Computed values

Q: What does r²SCAN+rVV10 give for Cs3PrY2Se6 (C2/m)?
A: The unit cell volume is 789.6 Å³, the number of formula units Z is 2 and the volume per atom is 32.90 Å³.

Q: What does DFT (PBEsol) give for PdPtGe (P3m1)?
A: The unit cell volume (Z = 2) is 94.40 Å³.

Q: What does DFT (PBE) give for GdN (Fm-3m)?
A: The unit cell volume is 123.8 Å³ and the number of formula units Z is 4.

Task: estimate the r2SCAN meta-GGA result for Ti2IrB2 (P4/mbm).
Answer: unit cell volume (Z = 2) 110.7 Å³

Task: estimate the r2SCAN meta-GGA result for YNi4Ga6 (P-6m2).
Answer: unit cell volume 159.2 Å³ and number of formula units Z 1

Q: What does r2SCAN meta-GGA give for FeB-type MnB?
A: The unit cell volume (Z = 4) is 66.56 Å³.

Task: estimate the DFT (PBEsol) result for Na2BeSnP2 (P3m1).
Answer: unit cell volume (6 atoms) 125.9 Å³

Q: What does r2SCAN meta-GGA give for In4Ga3As3Sb4 (Cm)?
A: The unit cell volume (28 atoms) is 826.1 Å³.

Q: What does HSE06 hybrid DFT give for Ta2NiPdAl2 (C2/m)?
A: The unit cell volume (12 atoms) is 175.3 Å³.

Task: estimate the r2SCAN meta-GGA result for GaTaO4 (Pna21).
Answer: unit cell volume (Z = 4) 257.1 Å³

Task: estimate the DFT-LDA result for Ag (Fm-3m).
Answer: unit cell volume (4 atoms) 64.25 Å³ and volume per atom 16.06 Å³

Q: What does DFT (PBEsol) give for LaY2Au2Zn (I4mm)?
A: The unit cell volume is 559.3 Å³ and the number of atoms in the cell is 24.

Task: estimate the r²SCAN+rVV10 result for RbPbIrCl6 (P-31c).
Answer: unit cell volume 549.9 Å³ and number of atoms in the cell 18

Q: What does HSE06 hybrid DFT give for Li2Au2SeS (C2/m)?
A: The unit cell volume (24 atoms) is 574.7 Å³.

Q: What does r2SCAN meta-GGA give for La9Co2Sn3 (P-3m1)?
A: The unit cell volume (14 atoms) is 427.1 Å³ and the volume per atom is 30.51 Å³.

Task: estimate the r²SCAN+rVV10 result for ordered CdTe0.2Se0.8 (R3m).
Answer: unit cell volume (hexagonal axes, 60 atoms) 1774 Å³ and volume per atom 29.57 Å³

Task: estimate the PET-OMAD-S+D3(BJ) (machine-learned potential) result for AlB5N3P3 (Cm).
Answer: unit cell volume 280.1 Å³ and number of atoms in the cell 24

Task: estimate the r2SCAN meta-GGA result for BaPt3O4 (Pm-3n).
Answer: unit cell volume (Z = 2) 214.1 Å³ and volume per atom 13.38 Å³

Task: estimate the r2SCAN meta-GGA result for LuScH2O2Se2 (Pm).
Answer: unit cell volume (8 atoms) 121.2 Å³

Task: estimate the r2SCAN meta-GGA result for Zr2SiN4 (Pnma).
Answer: unit cell volume 342.7 Å³ and number of formula units Z 4

Task: estimate the PET-OMat-S (machine-learned potential) result for Nb5C2N3 (P-6m2).
Answer: unit cell volume 113.8 Å³ and number of formula units Z 1

Q: What does HISS give for La2PtGa3 (Imm2)?
A: The unit cell volume is 282.2 Å³ and the number of formula units Z is 2.

Task: estimate the r2SCAN meta-GGA result for Ti2Pd2InAl (P-6m2).
Answer: unit cell volume 98.52 Å³ and number of formula units Z 1

Q: What does HSE06+D3(BJ) give for Ir2RhP3I5Cl (Cm)?
A: The unit cell volume is 567.0 Å³ and the number of formula units Z is 2.

Q: What does SevenNet-l3i5 (machine-learned potential) give for cubic CsO4Cl?
A: The unit cell volume (24 atoms) is 527.2 Å³.

Task: estimate the DFT (PBEsol) result for Hf2NiP (Amm2).
Answer: unit cell volume 126.1 Å³ and number of atoms in the cell 8

Q: What does r2SCAN meta-GGA give for CsHg2 (Imma)?
A: The unit cell volume (12 atoms) is 459.7 Å³.

Task: estimate the r2SCAN meta-GGA result for BeSiS3 (I-42d).
Answer: unit cell volume (40 atoms) 725.6 Å³ and volume per atom 18.14 Å³

Q: What does PET-OMat-S (machine-learned potential) give for LiTbNiSn (F-43m)?
A: The unit cell volume (Z = 4) is 282.5 Å³.

Task: estimate the DFT (PBEsol) result for Cs3TaSe4 (I-42m).
Answer: unit cell volume (Z = 2) 788.4 Å³

Q: What does r2SCAN meta-GGA give for AgInF4 (C2/c)?
A: The unit cell volume (24 atoms) is 346.6 Å³.

Q: What does DFT (PBE) give for MoS2 (P31m)?
A: The unit cell volume (9 atoms) is 187.6 Å³.